First-principles data

* rhombohedral Ag2 Pt7 Sr3 (space group R-3m, #166): r2SCAN volume of the conventional unit cell (hexagonal axes) 710.3 Å³, number of atoms in the cell 36
* Na2Al2Si3O10·3H2O (space group Cc): r2SCAN unit cell volume (104 atoms) 1153 Å³
* rhombohedral Rh4 Sc1 Zn1 Zr2 (space group R-3m, #166): PET-MAD-S 1.6 (machine-learned potential) cell volume V (hexagonal axes, 24 atoms) 389.9 Å³
* monoclinic Si4 Ti1 V1 (space group P21/m, #11): PET-OMat-S (machine-learned potential) volume of the unit cell 164.6 Å³, number of atoms in the cell 12, volume per atom 13.72 Å³
* orthorhombic Au1 Cu1 Y2 (space group Amm2, #38): PBEsol conventional cell volume (8 atoms) 176.4 Å³
* Ba2LuWO6 (space group I4/mmm): r2SCAN volume of the conventional unit cell 290.0 Å³, number of atoms in the cell 20
* orthorhombic Ba1 Se4 W1 (space group Pnma, #62): HSE06 unit cell volume (24 atoms) 793.2 Å³, volume per atom 33.05 Å³
* monoclinic hafnium oxide: BLYP volume of the unit cell 145.9 Å³, number of atoms in the cell 12
* orthorhombic Ge2 Hf1 O8 Sn1 (space group Imm2, #44): r2SCAN unit cell volume 260.7 Å³, number of atoms in the cell 24
* Pd5Ag2Au (space group Cmmm): PET-MAD-S 1.6 (machine-learned potential) unit-cell volume (16 atoms) 252.9 Å³
* rhombohedral Eu1 Se2 Sr1 (space group R-3m, #166): r2SCAN+rVV10 unit cell volume (hexagonal axes, Z = 3) 352.2 Å³, volume per atom 29.35 Å³
* monoclinic C8H18N2NiS2 (space group Pc, #7): r2SCAN+rVV10 volume of the unit cell (Z = 2) 538.8 Å³
* tetragonal Ga1 In1 N2 (space group P-4m2, #115): r2SCAN unit-cell volume 53.45 Å³, number of atoms in the cell 4
* orthorhombic Au2 Ba1 Se4 Sn1 (space group I222, #23): r2SCAN+rVV10 cell volume (Z = 2) 460.5 Å³, volume per atom 28.78 Å³
* orthorhombic cesium lead iodide (space group Cmcm, #63): HSE06 unit cell volume 954.9 Å³, number of formula units Z 4, volume per atom 47.75 Å³
* tetragonal potassium hexabromoosmate (space group I4/mmm, #139): r2SCAN volume of the conventional unit cell (Z = 2) 560.2 Å³
* tetragonal La1 Na1 O6 Zr2 (space group P4/mmm, #123): PBEsol cell volume (10 atoms) 136.7 Å³
* Rb4Ge(P2Se6)2 (space group Pca21): HSEsol conventional cell volume (Z = 4) 2569 Å³
* AlGa3SbP3 (space group R3m): PBEsol unit cell volume (hexagonal axes, 24 atoms) 530.2 Å³, volume per atom 22.09 Å³
* tetragonal Au1 Rh2 Zr1 (space group P4/mmm, #123): r2SCAN volume of the conventional unit cell (4 atoms) 63.92 Å³
* tetragonal Au1 Mg1 Se4 Zn2 (space group I-42m, #121): HSE06 cell volume V (Z = 2) 391.8 Å³
* orthorhombic Al1 In1 P2 (space group Pmn21, #31): r2SCAN cell volume V 183.8 Å³, number of formula units Z 2
* tetragonal Au1 In2 Pd2 (space group I4mm, #107): HSE06 unit cell volume (10 atoms) 186.3 Å³
* triclinic Ga2 Mg3 N8 P2 Zn1 (space group P1, #1): PET-OMat-S (machine-learned potential) volume of the conventional unit cell (16 atoms) 179.1 Å³
* tetragonal Ba1 Ge2 Li2 N4 (space group P4/m, #83): r2SCANh unit cell volume 218.9 Å³, number of formula units Z 2
* cubic ytterbium monoselenide (space group Pm-3m, #221): r2SCAN cell volume (Z = 1) 46.56 Å³
* monoclinic Ca1 F5 Ga1 (space group C2/m, #12): PBEsol (remark: doubtful: it relaxed to a cell whose proportions differ from the given one's by over 8%) unit cell volume (Z = 2) 200.9 Å³
* orthorhombic Mn1 W3 (space group Cmmm, #65): HSE03 (remark: doubtful) cell volume 125.6 Å³, number of atoms in the cell 8
* Zn2HfZrN4 (space group P2/m): r2SCAN volume of the unit cell 89.83 Å³, number of formula units Z 1
* cubic germanium antimonide (space group Fm-3m, #225): LDA unit cell volume (8 atoms) 185.9 Å³, volume per atom 23.24 Å³
* monoclinic Au2 Mg1 Se2 Si1 Te2 (space group C2, #5): PET-OMAD-S+D3(BJ) (machine-learned potential) cell volume V 382.1 Å³, number of formula units Z 2
* C2H6Mg (space group P21/c): r2SCAN+D3(BJ) unit-cell volume 299.1 Å³, number of formula units Z 4